First-principles data

When ε1-Cu<sub>3</sub>Ge (Pmmn, #59) is calculated with r²SCAN, the mean atomic volume V<sub>at</sub> (T = 300 K) is 12.60 Å³ per atom, the density at 300 K is 8.68 g/cc, the bulk modulus K<sub>0</sub> in the static approximation is 143 GPa, the bulk modulus at 0 K is 140 GPa, the bulk modulus at 300 K is 132 GPa and the isobaric heat capacity at 300 K is 100.4 J/(mol K).